DFT results

formula; space group; method; result
BaPd2InSn; P4/nmm; r2SCAN meta-GGA; "imaginary dielectric function ε2 (interband only) at 0.5 eV 70; imaginary dielectric function ε2 (interband only) at 0.75 eV 46; imaginary dielectric function ε2 (interband only) at 1 eV 32; imaginary dielectric function ε2 (interband only) at 1.25 eV 22; imaginary dielectric function ε2 (interband only) at 1.5 eV 16; imaginary dielectric function ε2 (interband only) at 2 eV 11"
Am (americium); Fm-3m; r2SCAN meta-GGA; "imaginary dielectric function ε2 (interband only) at 0.5 eV 46; imaginary dielectric function ε2 (interband only) at 0.75 eV 43; imaginary dielectric function ε2 (interband only) at 1 eV 40; imaginary dielectric function ε2 (interband only) at 1.25 eV 33; imaginary dielectric function ε2 (interband only) at 1.5 eV 24; imaginary dielectric function ε2 (interband only) at 2 eV 22"
Pt5Cu; Cmmm; r2SCAN meta-GGA; "imaginary dielectric function ε2 (interband only) at 3 eV 11; imaginary dielectric function ε2 (interband only) at 5 eV 4.7"
AlAu2Ti3; P4/mmm; r2SCAN meta-GGA; "imaginary dielectric function ε2 (interband only) at 3 eV 12; imaginary dielectric function ε2 (interband only) at 5 eV 9.3"